First-principles data

When C13H12F3N5 in P-1 is calculated with HSE, the calculated E_g is 3.5 eV.

We ran PBE0 on SrZrO3 (strontium zirconate) in Pnma and found that its calculated E_g is 6.1 eV.

When BiCu23GaAs7S32 in P-42m is calculated with r2SCANh, the calculated E_g is 0.0 eV.

When CuSnBi in R-3m (under 6 GPa) is calculated with GGA-PBEsol, the calculated E_g is 0.0 eV.

When La8Se3O in Cm is calculated with LDA, the calculated E_g is 0.0 eV.

We ran r2SCAN+rVV10 on BaCu2S2 in P-3m1 and found that its calculated E_g is 1.1 eV. As measured, BaCu2S2 (α, Pnma) has a band gap of 2.3 eV.

We ran HSE on Pd2SbTe2 in P6_3/mmc and found that its calculated E_g is 0.0 eV.

When C8H6N2O2Te4 in P-1 ((010)-plane biaxial strain: -2%) is calculated with HSEsol, the calculated E_g is 0.0 eV.